With r²SCAN, we obtain for Hf3CoRhCuAl3 (P-6) a shear elastic modulus of 84.9 GPa, a Young's modulus of elasticity of 215 GPa, a Poisson's ratio (μ) of 0.27, a density ρ of 9.67 g cm⁻³, a bulk modulus B of 154 GPa and an elastic anisotropy index Aᵁ of 0.65. Calculations on monoclinic Cd2Ge2AsP3 (#5) with HSE yield a calculated band-gap energy of 1.4 eV.